Computed values

Calculations on monoclinic C32H32N2O4Zn [C2] with r2SCAN+rVV10 yield a valence-band hole effective mass at an angle of 4° to the reciprocal axis c* of 8.8 m_0 and a m*h,b of 11 m_0.

With r2SCAN meta-GGA, we obtain for tetragonal InNi3La2Si4 [P-4m2] a C_abs/V of a small sphere in water (400–700 nm) of 14 μm²/μm³ and a C_abs/V of a small sphere in water (700–1350 nm) of 6.6 μm²/μm³.

With r2SCAN meta-GGA, we obtain for tetragonal AgPd2Ca [P4/mmm] an imaginary dielectric function ε2 (interband only) at 3 eV of 13 and an imaginary dielectric function ε2 (interband only) at 5 eV of 5.6.

Calculations on Zr3CoAl3Ge2 [P-62m] with r2SCAN + SOC yield a Co orbital moment for magnetization along the c axis of 0.039 μ_B and a Co orbital magnetic moment (spin quantization axis along a) of 0.050 μ_B.

Calculations on monoclinic Al11MnY [C2/m] with r2SCAN meta-GGA yield a bulk modulus K of 87 GPa.

Calculations on the rhombohedral Zn2PdLi6 (02-21) surface [R-3m] with r2SCAN meta-GGA yield an electron work function of 2.86 eV.

With HSE06 + SOC, we obtain for electrons as charge carriers in 1T-HfS2 [P-3m1] a S at carrier concentration 1e+18 cm⁻³ and T = 300 K of -605 μV/K, a S at carrier concentration 1e+19 cm⁻³ and T = 300 K of -408 μV/K, a S at carrier concentration 1e+20 cm⁻³ and T = 300 K of -220 μV/K and a S at carrier concentration 1e+21 cm⁻³ and T = 300 K of -84 μV/K.

Calculations on tetragonal BaCsP [P4/nmm] with r2SCAN meta-GGA yield an elastic stiffness c33 of 30.39 GPa, an elastic stiffness c44 of 2.25 GPa and a Voigt-Reuss-Hill Poisson ratio ν_VRH of 0.345.

Calculations on hexagonal BaZnBO3F [P-6] with r2SCAN meta-GGA yield a magnitude of the Zn quadrupole coupling constant of 21.1 MHz, a highest pure quadrupole resonance frequency of zinc of 6.34 MHz, an electric field gradient Vzz at B of 2.60 ×10²¹ V/m², a B-site field-gradient asymmetry parameter of 0.00, a magnitude of the B quadrupole coupling constant of 2.55 MHz and a highest pure quadrupole resonance frequency of boron of 1.27 MHz.

Calculations on cubic Zn3PbSe4 [P-43m] with r2SCAN+rVV10+SOC yield an atomic volume of 26.1 Å3/atom.

Calculations on tetragonal RhV [I41/amd] (double counting: fixed, bands: pbesol, kelvin: 600) with PBEsol+DMFT at 600 K with a fixed double counting, paramagnetic yield a DMFT bandgap Eg in the PM phase of 0.0 eV, a m*/m_band (DMFT) of 1.37, a Sommerfeld parameter γ per f.u. in dynamical mean-field theory (DMFT) of 7.5 mJ/(mol K²), a largest dynamically screened local magnetic moment along a single axis in the paramagnetic phase (DMFT) of 0.40 μ_B and a max. local √⟨m_z²⟩ (DMFT) of 1.92 μ_B.

Calculations on tetragonal ZrMgF6 [P4/mmm] ((001) biaxial strain, ε = +2.4%) with HSE06 hybrid DFT (remark: doubtful) yield a largest Mg–ligand distance in the first coordination shell of 2.129 Å.